Computed values

formula  space group  case  functional  γ_avg [J/m²]  mean surface stress (fxx + fyy)/2 (tension positive) [N/m]
LaNi2Rh3 (10-11)  P6/mmm  terminated by half a layer of Ni, with Rh beneath and, on the other side, terminated by half a layer of Ni, with LaRh2 beneath  DFT-r2SCAN  2.03  2.0
Ba4Y2Cu5FeO14 (0 1 0)  Cmmm  terminated by 2 Ba, with 2 O beneath and, on the other side, terminated by 2 Cu, with 4 O beneath  DFT-r2SCAN  0.83  1.5
La2Cu2GeSi (10-10)  P-6m2  CuGe-terminated, with CuSi beneath and, on the other side, terminated by 2 La, with CuSi beneath  DFT-r2SCAN  1.64  1.0
CaZnSi (0001)  P63/mmc  ZnSi-terminated, with Ca beneath and, on the other side, Ca-terminated, with ZnSi beneath  DFT-r2SCAN  1.34  0.9